crystal & theory & valence offset (film less substrate) [eV] & conduction offset (film less substrate) [eV] \\
\hline
BaNiF$_{6}$(11-20) (R-3m) on top of CuInO$_{2}$(01-12) (R-3m) & r2SCAN+rVV10 with HSE06 band edges & -2.61 & -0.31 \\
SrS$_{2}$(001) (I4/mcm) on top of CdSe(100) (F-43m) & r2SCAN+rVV10 with HSE06 band edges & 1.05 & 2.04 \\